Calculated properties

Within r2SCAN with HSE06 band edges, substitutional fluorine on the sulfur site in Li3BS3 (lithium orthothioborate) (Pnma) (growth environment most conducive to this defect, lattice site 4c (0.3, 0.25, 0.16)) is found to have a formation energy with the Fermi level at midgap of 1.68 eV.

Within r2SCAN with HSE06 band edges, substitutional selenium on the sulfur site in laurite (ruthenium(IV) sulfide) (in the growth limit that most favours this defect) is found to have a formation energy with the Fermi level at midgap of 0.23 eV.

Within r2SCAN with HSE06 band edges, a missing zinc atom in BaZn2O3 (Immm) (in the growth limit that most favours this defect) is found to have a formation energy with the Fermi level at midgap of 0.90 eV.

Within r2SCAN with HSE06 band edges, substitutional nickel on the tin site in SrSnO3 (strontium tin oxide) (Cmcm) (in the growth limit that most favours this defect) (remark: further charges may be stable) is found to have a formation energy with the Fermi level at midgap of 1.79 eV.

A phosphorus antisite on the arsenic site in Hg2Ge2AsP3 (C2) (in the growth limit that most favours this defect) was studied in r2SCAN with HSE06 band edges (remark: Its formation energy is below zero at every Fermi level, so either the crystal takes up this defect in bulk, or a competing phase that would limit it isn't listed), where its formation energy with the Fermi level at midgap equals -0.11 eV.

A rubidium antisite on the samarium site in beta-RbSmMo2O8 (in the growth limit that most favours this defect) was studied in r2SCAN with HSE06 band edges (remark: further charges may be stable), where its formation energy with the Fermi level at midgap equals 2.66 eV.

A missing indium atom in corundum-type diindium trioxide (R-3c) (in the growth limit that most favours this defect) was studied in r2SCAN with HSE06 band edges (remark: further charges may be stable), where its formation energy with the Fermi level at midgap equals 5.79 eV.

Interstitial Al in MgO (Fm-3m) (in the growth that favours it most) was studied in r2SCAN with HSE06 band edges (remark: further charges may be stable), where its formation energy with the Fermi level at midgap equals 5.90 eV.

Substitutional magnesium on the lithium site in Li4SrP2 (R-3m) (growth environment most conducive to this defect, lattice site 6c (0, 0, 0.14)) was studied in r2SCAN with HSE06 band edges, where its formation energy with the Fermi level at midgap equals -0.18 eV.

Within r2SCAN with HSE06 band edges, a missing barium atom in Ba2HfO4 (I4/mmm) (in the growth limit that most favours this defect) is found to have a formation energy with the Fermi level at midgap of 0.85 eV.

Substitutional aluminum on the tin site in cubic barium metastannate (Pm-3m) (in the growth limit that most favours this defect) was studied in r2SCAN with HSE06 band edges, where its formation energy with the Fermi level at midgap equals 1.55 eV.

Within r2SCAN+rVV10 with HSE06 band edges, substitutional fluorine on the sulfur site in Cd4TeSe2S (I-42m) (in the growth limit that most favours this defect) (remark: further charges may be stable) is found to have a formation energy with the Fermi level at midgap of 0.63 eV.